compound, symmetry, theory, atomic volume [Å³ per atom]
AgAu3Sn2, Cmcm, r²SCAN, 22.0
Zr3Ni4, I4/mmm, BEEF-vdW, 16.0